Simulation summary

Q: What does r2SCAN give for TaRhP (tantalum rhodium phosphide) (P-62m)?
A: The unscreened plasma energy of free electrons is 2.26 eV, the least unscreened plasma energy over polarisations is 2.03 eV, the lowest plasmon is 22.63 eV, the sunlight absorbed by an opaque piece is 46 %, the daylight through a 10 nm film is 21 % and the width of hyperbolic range is 0.00 eV.

Q: What does r2SCAN give for Mg2TiRh5B2 (P4/mbm)?
A: The states at the Fermi level per eV per atom of its element (Ti 3d) is 0.42, the states at the Fermi level per eV per atom of its element (Rh 4d) is 0.22 and the states at the Fermi level per eV per atom of its element (B 2p) is 0.13.

Task: estimate the r2SCAN+rVV10 result for RuBi4Br2 (ruthenium bismuth bromide) (C2/m).
Answer: mean Bader charge (Ru) -0.58 e, mean Bader charge (Bi) 0.45 e and mean Bader charge (Br) -0.61 e

Task: estimate the r2SCAN+rVV10 result for WMo3Te2Se2S4 (P3m1).
Answer: field gradient Vzz (W) -19.7 ×10²¹ V/m² and field gradient's asymmetry (W) 0.00

Q: What does r2SCAN give for the Li-Ni compound LiNi7 (Fm-3m)?
A: The lowest optical phonon at the zone centre (negative if imaginary) is 144.1 cm⁻¹.

Q: What does r2SCAN+rVV10 give for Na3 S3 Sb1 (P2_13)?
A: The shear modulus is 15 GPa and the Young's modulus is 38 GPa.

Q: What does r2SCAN+rVV10 give for Be1 H1 I1 (Cmc2_1)?
A: The mean Bader basin volume (Be) is 2.3 Å³, the mean Bader basin volume (H) is 10.9 Å³ and the mean Bader basin volume (I) is 46.6 Å³.

Task: estimate the r2SCAN+U result for Na14Mn2O9 (sodium manganese oxide) (P-3).
Answer: mean Bader charge (Na) 0.83 e, mean Bader charge (Mn) 1.29 e and mean Bader charge (O) -1.58 e